{"compound": "monoclinic aluminium bromide (AlBr3)", "space_group": "P21/c", "method": "r²SCAN+rVV10", "cell volume (16 atoms) [Å³]": 514.1}